DFT results

Formula & Space group & System & Method & Remark & Result & lab value \\
\hline
monoclinic Sn$_2$Zn$_2$AsP$_3$ & C2, no. 5 & - & DFT-HSE06 & - & computed least direct gap 1.40 eV & - \\
rhombohedral CsRuN$_6$H$_{18}$Cl$_4$O$_8$ & R-3, no. 148 & - & DFT-HSE06 & - & computed least direct gap 2.77 eV & - \\
C4H3N2O3PZn & P21/c & - & DFT-HSE06 & - & computed least direct gap 4.18 eV; computed band gap with spin-orbit coupling 4.18 eV & - \\
AgCuZnSiTe4 & I-4 & - & DFT-HSE06 & - & computed least direct gap 0.95 eV & - \\
triclinic Ti$_8$MgO$_{16}$ & P1, no. 1 & - & DFT-HSE06 & - & computed least direct gap 1.27 eV & - \\
BaSrCdBiAs & Cmc21 & - & r2SCAN+rVV10 & - & computed least direct gap 0.38 eV; computed band gap with spin-orbit coupling 0.18 eV & - \\
tetragonal NdSbOSe$_2$ & P4/nmm, no. 129 & - & DFT-HSE06 & 4f levels left out & computed least direct gap 0.07 eV & - \\
Na2Ti2Si2O9 & Pbcn & - & DFT-r2SCAN & - & computed least direct gap 3.88 eV & - \\
triclinic Na$_2$Te$_4$O$_9$ & P-1, no. 2 & - & DFT-HSE06 & - & computed least direct gap 4.38 eV & - \\
triclinic C$_{17}$H$_{15}$IO$_2$S & P-1, no. 2 & - & DFT-HSE06 & - & computed least direct gap 3.60 eV; computed band gap with spin-orbit coupling 3.48 eV; computed least direct gap with spin-orbit coupling 3.59 eV & - \\
BaSnRuO6 & P-31c & - & DFT-r2SCAN & - & computed least direct gap 0.46 eV; computed band gap with spin-orbit coupling 0.43 eV & - \\
rhombohedral Al$_4$CdAs$_4$Se & R3m, no. 160 & - & DFT-HSE06 & - & computed least direct gap 2.42 eV; computed band gap with spin-orbit coupling 2.12 eV & - \\
K2Hg3Sn2S8 & Aea2 & on the r2SCAN+rVV10 structure & B3LYP & - & computed least direct gap 3.17 eV & - \\
tetragonal SrRb$_2$P$_4$O$_{12}$ & I-4, no. 82 & - & DFT-HSE06 & - & computed least direct gap 7.63 eV; computed band gap with spin-orbit coupling 7.56 eV & - \\
Y(SeH)Se & Pmn21 & - & DFT-HSE06 & - & computed least direct gap 2.78 eV; computed band gap with spin-orbit coupling 2.28 eV; computed least direct gap with spin-orbit coupling 2.63 eV & - \\
Li2CoBr4 & P2/m & - & r2SCAN+U & - & computed least direct gap 2.86 eV & - \\
triclinic Nb$_2$LiO$_5$ & P1, no. 1 & - & DFT-HSE06 & - & computed least direct gap 1.77 eV; computed band gap with spin-orbit coupling 1.77 eV & - \\
monoclinic SnPTe$_3$ & Pc, no. 7 & - & r2SCAN+rVV10 & - & computed least direct gap 0.88 eV; computed band gap with spin-orbit coupling 0.71 eV & - \\
monoclinic URb$_3$F$_7$ & Cm, no. 8 & - & DFT-HSE06 & - & computed least direct gap 3.59 eV & - \\
monoclinic TiNa$_3$F$_7$ & Cm, no. 8 & - & DFT-HSE06 & - & computed least direct gap 6.20 eV; computed band gap with spin-orbit coupling 6.20 eV & - \\
KSb5S8 & Pc & on the r2SCAN+rVV10 structure & G0W0 from HSE06 & - & computed least direct gap 2.53 eV & optical gap 1.82 eV (crystalline) \\
xenotime-type ScAsO$_4$ & - & - & r2SCAN0 & - & computed least direct gap 7.49 eV; computed band gap with spin-orbit coupling 7.49 eV; density 4.49 g/cm³; energy above competing phases -126 meV/atom & - \\
Li4TiMoO6 & C2 & - & r2SCAN+U & - & computed least direct gap 1.56 eV & - \\
C7H5Cl2FN2O3 & P-1 & - & DFT-HSE06 & - & computed least direct gap 4.87 eV; computed band gap with spin-orbit coupling 4.87 eV & - \\
trigonal Sr$_2$TeAt$_2$ & P-3m1, no. 164 & - & DFT-HSE06 & - & computed least direct gap 3.71 eV; computed band gap with spin-orbit coupling 2.58 eV; computed least direct gap with spin-orbit coupling 3.01 eV & - \\
C10H6CaN4O4 & I41/amd & - & DFT-HSE06 & - & computed least direct gap 4.62 eV; computed band gap with spin-orbit coupling 4.62 eV & - \\
orthorhombic PuAgCsS$_3$ & Cmcm, no. 63 & - & DFT-HSE06 & - & computed least direct gap 1.51 eV & - \\
Ca2InGaF8 & P2/m & - & DFT-HSE06 & - & computed least direct gap 3.77 eV; computed band gap with spin-orbit coupling 3.38 eV & - \\
trigonal MnHgSe$_2$ & P3m1, no. 156 & - & DFT-HSE06 & - & computed least direct gap 0.38 eV & - \\
monoclinic BaPuP$_2$O$_8$ & C2/m, no. 12 & - & DFT-HSE06 & - & computed least direct gap 3.15 eV & - \\
trigonal Ag$_5$CaSbO$_6$ & P-31c, no. 163 & - & DFT-r2SCAN & - & computed least direct gap 0.61 eV; computed band gap with spin-orbit coupling 0.59 eV & - \\
trigonal TiPuCaO$_6$ & P-31c, no. 163 & - & DFT-HSE06 & - & computed least direct gap 2.57 eV & - \\